First-principles data

At the r2SCAN+rVV10 level, AgKRbAs (P2_1/m, no. 11) shows a quadrupole coupling size (As) of 51.5 MHz and a highest NQR line (As) of 27.9 MHz.
At the r2SCAN level, Co2KSe2 (I4/mmm, no. 139) shows a quadrupole coupling size (Co) of 90.9 MHz, a highest NQR line (Co) of 19.1 MHz, a field gradient Vzz (Se) of -8.52 ×10²¹ V/m² and a field gradient's asymmetry (Se) of 0.95.
According to r2SCAN+U+rVV10, Cs3RbMn2I8 (P-3m1) has a quadrupole coupling size (Mn) of 22.7 MHz and a highest NQR line (Mn) of 6.80 MHz.
According to r2SCAN, ZnCuPtMg3Y3 (P-6, no. 174) has a quadrupole coupling size (Zn) of 6.72 MHz and a highest NQR line (Zn) of 2.02 MHz.
According to r2SCAN, TiZrCa2Ge2O10 (P-1, no. 2) has a quadrupole coupling size (Zr) of 34.3 MHz, a highest NQR line (Zr) of 9.63 MHz, a field gradient Vzz (Ti) of -10.8 ×10²¹ V/m², a field gradient's asymmetry (Ti) of 0.14, a quadrupole coupling size (Ti) of 64.2 MHz and a highest NQR line (Ti) of 13.7 MHz.
According to r2SCAN+rVV10, Rb2NbI6 (C2/m) has a quadrupole coupling size (Nb) of 83.3 MHz and a highest NQR line (Nb) of 13.9 MHz.
At the r2SCAN level, AlGa2Nb5 (I4/mcm, no. 140) shows a quadrupole coupling size (Al) of 0.959 MHz and a highest NQR line (Al) of 0.288 MHz.
According to r2SCAN, Ba(OCN)I (Pnma) has a quadrupole coupling size (N) of 0.449 MHz, a highest NQR line (N) of 0.360 MHz, a field gradient Vzz (I) of -3.30 ×10²¹ V/m², a field gradient's asymmetry (I) of 0.28, a quadrupole coupling size (I) of 54.9 MHz and a highest NQR line (I) of 16.2 MHz.
According to r2SCAN+rVV10, TiLi2Na2Se4 (I-42m, no. 121) has a quadrupole coupling size (Li) of 0.054 MHz, a highest NQR line (Li) of 0.028 MHz, a field gradient Vzz (Ti) of 0.83 ×10²¹ V/m², a field gradient's asymmetry (Ti) of 0.00, a quadrupole coupling size (Ti) of 4.98 MHz and a highest NQR line (Ti) of 1.07 MHz.
According to r2SCAN+rVV10, Sr3TaAs3O (Pnma) has a quadrupole coupling size (O) of 0.161 MHz and a highest NQR line (O) of 0.046 MHz.
At the r2SCAN level, AlGa2Pd (Cmcm, no. 63) shows a quadrupole coupling size (Ga) of 6.42 MHz, a highest NQR line (Ga) of 3.35 MHz, a field gradient Vzz (Al) of 3.48 ×10²¹ V/m², a field gradient's asymmetry (Al) of 0.99, a quadrupole coupling size (Al) of 12.4 MHz and a highest NQR line (Al) of 3.27 MHz.
According to r2SCAN+rVV10, CuNaK4As2 (P6_3/mmc, no. 194) has a quadrupole coupling size (Cu) of 43.4 MHz, a highest NQR line (Cu) of 21.7 MHz, a field gradient Vzz (As) of -0.08 ×10²¹ V/m², a field gradient's asymmetry (As) of 0.00, a quadrupole coupling size (As) of 0.604 MHz and a highest NQR line (As) of 0.302 MHz.
At the r2SCAN level, Co4HfB4 (P4_2/n, no. 86) shows a quadrupole coupling size (Co) of 25.8 MHz, a highest NQR line (Co) of 5.40 MHz, a field gradient Vzz (B) of -0.81 ×10²¹ V/m², a field gradient's asymmetry (B) of 0.81, a quadrupole coupling size (B) of 0.798 MHz and a highest NQR line (B) of 0.441 MHz.
At the r2SCAN level, NaHF2 (R-3m, no. 166) shows a quadrupole coupling size (H) of 0.058 MHz, a highest NQR line (H) of 0.044 MHz, a field gradient Vzz (F) of 10.3 ×10²¹ V/m² and a field gradient's asymmetry (F) of 0.00.
According to r2SCAN, Ba2GaO7H7 (C2/c, no. 15) has a quadrupole coupling size (Ga) of 28.4 MHz and a highest NQR line (Ga) of 15.8 MHz.
At the r2SCAN level, Cu2PdNi (P4/mmm, no. 123) shows a quadrupole coupling size (Pd) of 48.8 MHz, a highest NQR line (Pd) of 14.5 MHz, a field gradient Vzz (Cu) of 1.35 ×10²¹ V/m², a field gradient's asymmetry (Cu) of 0.58, a quadrupole coupling size (Cu) of 7.17 MHz and a highest NQR line (Cu) of 3.78 MHz.
According to r2SCAN, Zn3ZrSc5 (P6_3/mcm, no. 193) has a quadrupole coupling size (Zn) of 1.57 MHz and a highest NQR line (Zn) of 0.467 MHz.
According to r2SCAN+rVV10, NaLiZn2Cl6 (C2/c) has a quadrupole coupling size (Li) of 0.090 MHz, a highest NQR line (Li) of 0.045 MHz, a field gradient Vzz (Zn) of -3.07 ×10²¹ V/m², a field gradient's asymmetry (Zn) of 0.71, a quadrupole coupling size (Zn) of 9.06 MHz and a highest NQR line (Zn) of 2.52 MHz.
According to r2SCAN, PdMg4Sb (C2/c, no. 15) has a quadrupole coupling size (Sb) of 109 MHz and a highest NQR line (Sb) of 30.2 MHz.
According to r2SCAN, ZnNi5Sb (P4/mmm, no. 123) has a quadrupole coupling size (Sb) of 129 MHz and a highest NQR line (Sb) of 38.7 MHz.
At the r2SCAN+rVV10 level, C8H9NO5S (P-1, no. 2) shows a quadrupole coupling size (S) of 38.7 MHz and a highest NQR line (S) of 21.7 MHz.
At the r2SCAN+rVV10 level, CsLaTe2 (R-3m) shows a quadrupole coupling size (La) of 10.6 MHz, a highest NQR line (La) of 2.28 MHz, a field gradient Vzz (Te) of 0.27 ×10²¹ V/m² and a field gradient's asymmetry (Te) of 0.00.
At the r2SCAN level, Zr3Rb2OF12 (R-3m, no. 166) shows a quadrupole coupling size (O) of 0.035 MHz and a highest NQR line (O) of 0.011 MHz.
At the r2SCAN+rVV10 level, MgSrBr4 (P2/m, no. 10) shows a quadrupole coupling size (Mg) of 1.93 MHz and a highest NQR line (Mg) of 0.578 MHz.